DFT results

Within r2SCAN meta-GGA, the 189Os Mössbauer spectrum of Gd3Os4Ge13 (Pm-3n) is found to have an Os isomer shift relative to a ¹⁸⁹Ir source of 0.34 mm/s.

Within r2SCAN meta-GGA, the 189Os Mössbauer spectrum of Sc3OsC3 (Cmcm) is found to have an Os isomer shift relative to a ¹⁸⁹Ir source of -1.89 mm/s.